Simulation summary

Crystal  Symmetry  Functional  Remark  Result
tetragonal manganese distannide  P4/mmm  LDA  not the ground state  magnetic moment 2.85 μB/formula unit
Na6FeB4O10  P-1  PBE+U  another spin order may be lower  net moment per formula unit 4.0 μB
tetragonal manganese niobate  P4_2/mnm  PBE  other calculations of this phase find no net moment  magnetic moment per formula unit 5.00 μB
hexagonal F9 Fe1 Rb1 Zn3  P-6c2  PBE+U  another spin order may be lower  total spin moment 4.00 μB/formula unit